Simulation summary

Formula & Space group & Case & Method & Result \\
\hline
Mn$_2$HfSe$_6$ & C2/m, monoclinic & at a temperature of 300 K & r2SCAN+rVV10 & frequency ω at which the normalized cumulative κ$_L$ of 100 nm grains reaches 50% 53 1/cm; frequency ω at which the normalized cumulative κ$_L$ of 100 nm grains reaches 90% 117 1/cm \\
Ba$_3$H$_5$Br & Cmcm, orthorhombic & - & r2SCAN & average atomic basin volume of barium from Bader analysis 27.5 Å³; average atomic basin volume of hydrogen from Bader analysis 13.2 Å³; average atomic basin volume of bromine from Bader analysis 41.0 Å³ \\
Ag5SF5 & C2/m & - & r2SCAN & plasma frequency 2.14 eV; rms Fermi velocity ⟨v_F²⟩^(1/2) 2.56 ×10⁵ m/s; ρ$_{0λ}$ product 28.3 ×10⁻¹⁶ Ω m²; lowest free-carrier plasma energy 1.00 eV; maximum Drude plasma frequency 2.56 eV; product of resistivity and electron mean free path along the most favourable axis 20.0 ×10⁻¹⁶ Ω m² \\
Sr$_2$MgI$_6$ & C2/m, monoclinic & - & rVV10 & lowest Γ-point phonon frequency excluding acoustic modes (imaginary reported as negative) 14.09 1/cm \\